Q: What does DFT (r2SCAN) give for Rb<sub>3</sub>Li<sub>2</sub>GaF<sub>9</sub> in P-3m1?
A: The ħω_p (intraband, unscreened) is 0.76 eV, the minimum Drude plasma frequency over polarization directions is 0.03 eV, the energy of the lowest plasmon mode is 1.20 eV, the photon-energy span of the clear window above the plasmon is 10.01 eV, the solar absorptance of an opaque sample is 90 % and the luminous transmittance T<sub>lum</sub> for a 10 nm thin film is 100 %.

Task: estimate the DFT (r2SCAN) result for CuAlAsO in P4/nmm.
Answer: ħω_p (intraband, unscreened) 5.23 eV, minimum Drude plasma frequency over polarization directions 1.03 eV, energy of the lowest plasmon mode 9.61 eV, solar absorptance of an opaque sample 43 % and spectral width of the indefinite-permittivity range 0.93 eV